Rh(001) on In2O3(0001) (corundum structure); r2SCAN+rVV10 with HSE06 band edges; electron barrier height: -0.17 eV
MgTe (R-3m), +0.5% biaxial strain in the (0001) plane; rev-vdW-DF2 (remark: without LO-TO splitting); maximum zone-center phonon frequency (no LO-TO splitting): 246 cm-1
CaSO4·2H2O gypsum; r2SCAN and r2SCAN+rVV10; static ε_r: 7; vs lab value: static permittivity 10.3 (298 K, tensor component 33)
Ca3Ir (Pnma); DFT-r2SCAN; Fermi-level density of states: 0.43 per eV per atom
uranic oxide (UO3) (No. 63); r2SCAN+rVV10; magnetic moment per atom: 0.0 μB per atom
Mg3Cu8Ga (No. 160); DFT-r2SCAN; lightness in the CIE L*a*b* color space: 87; a* value: -1; color parameter b*: 6; colour coordinate C* (CIELAB): 6
Ti3ZrC4 (Cmmm); DFT-PBEsol; formation energy from the elements: -0.9 eV/atom
In4Ga4SSe7 (No. 8), Sn_{Ga} defect (site 1 of 4), 1 of 8 replaced; HSE06+D3(BJ); theoretical energy gap between occupied and unoccupied states: 0.000 eV
Ti4WIr5 (No. 123); DFT-r2SCAN; ε_2 at 3 eV excluding the intraband (Drude) term: 28; ε_2 at 5 eV excluding the intraband (Drude) term: 14
Mo2Cr (P-3m1), (0001) surface, 7.9 Å film; DFT (LDA) (remark: doubtful: it includes the strain energy of another functional's geometry); E_surf: 3.6 J/m2
SrNbNO2 (No. 123); vdW-DF3-opt2; ΔE relative to Ima2: 76.59 meV per atom
BaAgSn2S6 (No. 15); r2SCAN+rVV10; bare plasma frequency ω_pl: 0.97 eV; r.m.s. Fermi speed: 1.71 ×10⁵ m/s; figure of merit ρ_0λ: 95.0 ×10⁻¹⁶ Ω m²; minimum plasma energy ħω_p: 0.80 eV; ħω_p (max): 1.19 eV; electrical resistivity times electron mean free path (ρ·λ) for transport along the best axis: 66.2 ×10⁻¹⁶ Ω m²
a-SiO2/largely crystalline HfO2 stack with a dipole layer of 75% Sm/25% Zr oxide; r2SCAN with HSE06's opening (remark: a learned potential made the glass; 4f levels left out); theoretical energy gap of the slab: 5.035 eV
Zn2TaN3 (No. 36), Al_{Zn} defect; r2SCAN with HSE06 band edges; unpaired-electron count n_unp at a net charge of +1: 0.00; unpaired-electron count n_unp at a net charge of 0: 1; unpaired-electron count n_unp at a net charge of -1: 0.00
CrTi4Se8 (No. 12); DFT-r2SCAN; minimum titanium–selenium bond distance d_min: 2.52 Å; minimum chromium–selenium bond distance d_min: 2.59 Å
CdZn3Se2Te2 (R3m), +2.25% uniaxial strain along [11-20]; DFT-r2SCAN; softest optical mode frequency at q = 0 (negative if unstable): 28.21 cm-1